First-principles data

tetragonal ordered Sc0.25In0.25Al0.5N in P-4m2, at 10 GPa; r2SCAN+rVV10; calculated lowest direct bandgap 2.742 eV
orthorhombic Al3BAs3Sb in Amm2, ε_[001] = -2%, uniaxial; HSE; calculated lowest direct bandgap 1.418 eV; strain energy 2.637 meV/atom; σ (uniaxial, tension positive) -1.894 GPa
rhombohedral HgIn4P4S in R3m; HSE; calculated lowest direct bandgap 1.164 eV
monoclinic C4H12Cl2PtS2 in P2_1/c, at 0.5 GPa; rMGGAC; calculated lowest direct bandgap 3.328 eV